| compound | space group | functional | result |
|---|---|---|---|
| trigonal TaTi$_2$TlS$_6$ | P$\bar{3}$1m, No. 162 | r2SCAN | unit cell volume (10 atoms) 241.4 Å³ |
| monoclinic Al$_2$ScBN$_4$ | Pm, No. 6 | PET-OMat-S (machine-learned potential) | unit cell volume 82.43 Å³; number of atoms in the cell 8 |
| tetragonal InLaCaO$_2$ | I4mm, No. 107 | r2SCAN | unit cell volume (Z = 2) 225.5 Å³; volume per atom 22.55 Å³ |
| orthorhombic WCrN$_2$ | Pmm2, No. 25 | PET-OMAD-S (machine-learned potential) | unit cell volume (4 atoms) 36.19 Å³ |